Simulation summary

Crystal & Symmetry & Case & Theory & Result \\
\hline
CaGd₂ThAs₄ & R-3m & temperature: 300 & Boltzmann equation in r2SCAN+rVV10 & r2SCAN Boltzmann-equation mean phonon linewidth relative to frequency at room temperature 0.58 %; coherence fraction κC/(κP + κC) at room temperature from r2SCAN BTE calculations 1.41 % \\
CuAu₃Ga₃AlTe₈ & P-4 & - & Boltzmann equation in r2SCAN+rVV10 & r2SCAN Boltzmann-equation mean phonon linewidth relative to frequency at room temperature 5.84 %; average κL at room temperature (BTE, r2SCAN) 0.43 W/m-K \\
ordered Sc₃.₅In₁.₅N & I4/mmm & temperature: 300, grain: 20 & Boltzmann equation in r2SCAN & r2SCAN Boltzmann-equation mean phonon linewidth relative to frequency at room temperature 0.75 %; coherence fraction κC/(κP + κC) at room temperature from r2SCAN BTE calculations 1.54 % \\
K₄Ag₂InAlAs₄ & I222 & temperature: 300 & Boltzmann equation in r2SCAN+rVV10 & r2SCAN Boltzmann-equation mean phonon linewidth relative to frequency at room temperature 8.30 % \\
RbZnAuTe₂ & Pbcm & temperature: 300 & Boltzmann equation in r2SCAN & r2SCAN Boltzmann-equation mean phonon linewidth relative to frequency at room temperature 8.63 % \\
Tl₂GaAlTe₄ & I-42m & temperature: 300 & Boltzmann equation in r2SCAN+rVV10 & r2SCAN Boltzmann-equation mean phonon linewidth relative to frequency at room temperature 8.39 % \\
CsKMgCl₄ & Pnma & temperature: 300 & Boltzmann equation in r2SCAN & r2SCAN Boltzmann-equation mean phonon linewidth relative to frequency at room temperature 8.23 % \\